First-principles data

Crystal; Symmetry; System; Functional; Remark; Result
GaOF; Pmmn; -; r²SCAN+rVV10; -; "n(Ga 4s) per atom summed over filled states 0.5; centroid of the occupied Ga 4s PDOS (E_VBM = 0) -5.92 eV; n(Ga 4p) per atom summed over filled states 0.6; centroid of the occupied Ga 4p PDOS (E_VBM = 0) -3.90 eV; n(O 2p) per atom summed over filled states 4.9; centroid of the occupied O 2p PDOS (E_VBM = 0) -2.22 eV"
tetragonal Y5CoTe4; I4/m, no. 87; -; r²SCAN+rVV10 shifted to the HSE06 gap; -; "n(0) 3.94; ion-clamped dielectric constant 15.6; refractive index at a wavelength of 589 nm 3.44; long-wavelength birefringence 0.379; birefringence Δn at 589 nm 0.243; direct absorption onset at α = 1 μm⁻¹ 0.59 eV"
tetragonal LaMnGe; P4/nmm, no. 129; -; HSEsol; doubtful: the result may owe much to the strain of another method's geometry; "DOS within ~0.4 eV of E_F 0.465 states/eV per atom; spin polarization near E_F -42.10 %"
Pnma PtSi(011) on R-3m RbSmSe2(0001), fit 2; -; -; r²SCAN+rVV10 with HSE06 band edges; "this method failed a lab check: a barrier's change between two metals on one substrate; 4f levels left out"; "E_c − E_F at the interface 2.47 eV; E_F − E_v at the interface 0.0409 eV"
kumtyubeite (Ca5Si2O8F2); -; -; DFT (r2SCAN); -; bulk modulus B_0 94 GPa
tetragonal CdPbSb2; I-42d, no. 122; on the lattice of CdSnSb2; TM; -; DOS within ~0.2 eV of E_F 0.086 states/eV per atom
monoclinic BaGaP2O8; C2/m, no. 12; -; MACE-MPA-0 (machine-learned potential); -; min. optical phonon freq. at Γ (imag. as negative) 63.68 cm^-1
amorphous Si68Ca26Mg6 oxide; -; -; r²SCAN+rVV10; a learned potential made the glass; "optical dielectric constant 2.43; total static dielectric constant 6.69"
orthorhombic BaSrCu2O4; Amm2, no. 38; (100) facet, top layer BaCuO2, then SrCuO2, from the bulk band edges; DFT (r2SCAN); -; surface ionization energy 3.40 eV
monoclinic Cs2La10Co2I17; C2/m, no. 12; -; hybrid DFT (HSE06); -; magnitude of the largest Co magnetic moment within atomic spheres 1.14 Bohr magnetons
cubic RuTe2; -; at 600 K; DFT (r2SCAN); -; "50% thermal conductivity accumulation frequency 78 cm^-1; 90% thermal conductivity accumulation frequency 157 cm^-1"
rhombohedral Sc3S2; R-3m, no. 166; -; DFT (r2SCAN); -; magnetic moment 0.17 μB per atom
Na3TmBi2S6; C2/m; -; r²SCAN shifted to the HSE06 gap; 4f levels left out; "direct absorption onset at α = 1 μm⁻¹ 3.29 eV; theoretical optical absorption onset relative to E_g 0.57 eV; direct absorption onset at α = 10 μm⁻¹ 3.38 eV; direct absorption coefficient at 589 nm 0.00 per μm; ideal solar cell efficiency η (thickness L = 0.5 μm, direct absorption) 2.3 %"
Mg3Zn3As4; Cm; -; r²SCAN with spin–orbit coupling; -; "SOC-induced valence-band spin splitting 0.00 meV; valence-band spin-splitting strength α_v 0.17 eV Å; SOC-induced conduction-band spin splitting 0.00 meV; spin-splitting coefficient α_CB 0.06 eV Å"
trigonal Hf3Ta2Se9Te; P3m1, no. 156; -; hybrid DFT (HSE06); doubtful: it includes the strain energy of another functional's geometry; formation energy -1.20 eV atom⁻¹
MnScInTe3; P21/m; -; r²SCAN with spin–orbit coupling; -; "magnetocrystalline anisotropy constant 0.16 MJ/m³; anisotropy energy E_ani 0.18 meV per magnetic atom"